Computed values

With HSE06 hybrid DFT, we obtain for NbPtAg₃Pd (Pm) a unit-cell volume (6 atoms) of 99.16 Å³.
With GGA-PBEsol, we obtain for Zr₂CuZn (Fm3̄m) a unit-cell volume (Z = 4) of 277.1 Å³.
Calculations on Li3CuS8 (P21212) with r2SCAN meta-GGA yield a unit-cell volume of 412.3 Å³ and a number of atoms in the cell of 24.
With HISS, we obtain for CaNiAgSi₂ (F222) a unit-cell volume of 340.1 Å³ and a number of atoms in the cell of 20.
With HSE06 hybrid DFT, we obtain for Cu₄ScInAl₂S₄Se₄ (C2) a unit-cell volume of 689.8 Å³ and a number of atoms in the cell of 32.
With SevenNet-0 (machine-learned potential), we obtain for BaPbSi₂O₆ (Amm2) (remark: doubtful: it relaxed to a cell whose proportions differ from the given one's by over 8%) a unit-cell volume (20 atoms) of 303.2 Å³ and a volume per atom of 15.16 Å³.
Calculations on CuRhPt₂Al₄ (P4mm) with r2SCAN+SOC yield a unit-cell volume of 110.1 Å³, a number of formula units Z of 1 and a volume per atom of 13.76 Å³.
With GGA-PBE, we obtain for Hf₃Zr₄N₇ (C2/m) a unit-cell volume of 334.2 Å³ and a number of formula units Z of 2.
With GGA-PBEsol, we obtain for YLu₅WO₁₂ (P1) a unit-cell volume of 241.9 Å³ and a number of atoms in the cell of 19.
Calculations on Ba₅P₂OS (Cmc2₁) with r2SCAN+rVV10 yield a unit-cell volume of 1124 Å³ and a number of atoms in the cell of 36.
With r2SCANh, we obtain for Sr₁₆Ag₂Zr₃Ti₁₁O₄₈ (P1) a unit-cell volume of 990.4 Å³ and a number of formula units Z of 1.
Calculations on Ti₆Ga₂C (P4/mmm) with HSE06 hybrid DFT yield a unit-cell volume of 135.1 Å³ and a number of formula units Z of 1.
Calculations on BiAlF₆ (P4₁22) with PBE0 yield a unit-cell volume of 663.0 Å³ and a number of atoms in the cell of 32.
With PET-OMat-S (machine-learned potential), we obtain for Mo₄Pt₃Ir (Cmm2) a unit-cell volume of 243.8 Å³ and a number of formula units Z of 2.
With LAK, we obtain for Co4N (Pm-3m) a unit-cell volume (5 atoms) of 54.13 Å³.
With r2SCAN meta-GGA, we obtain for PbO (lead(II) oxide) (Fm3̄m) a unit-cell volume of 142.2 Å³ and a number of formula units Z of 4.
Calculations on LaPt₄Pd (F4̄3m) with PET-MAD-S 1.6 (machine-learned potential) yield a unit-cell volume of 440.0 Å³, a number of atoms in the cell of 24 and a volume per atom of 18.33 Å³.
Calculations on Mn₇F₁₆ (C2/m) with r2SCAN meta-GGA yield a unit-cell volume (46 atoms) of 601.2 Å³ and a volume per atom of 13.07 Å³.
With r2SCAN+U+rVV10, we obtain for NiNCl₂ (C2/m) a unit-cell volume (Z = 4) of 364.3 Å³.
Calculations on Hf3TeS2H3Br3 (Cm) with r2SCAN+rVV10 yield a unit-cell volume of 459.8 Å³ and a number of atoms in the cell of 24.
With r2SCAN meta-GGA, we obtain for ZnInHfN₃ (Pm) a unit-cell volume of 954.7 Å³ and a number of atoms in the cell of 72.
Calculations on CaZr₂S₄ (Cmcm) with r2SCAN meta-GGA yield a unit-cell volume (28 atoms) of 582.7 Å³.
Calculations on CaHf₃N₄ (Cmmm) with r2SCAN meta-GGA yield a unit-cell volume of 193.4 Å³, a number of formula units Z of 2 and a volume per atom of 12.09 Å³.
With r2SCAN meta-GGA, we obtain for LaRuSi (P4/nmm) a unit-cell volume (6 atoms) of 129.5 Å³.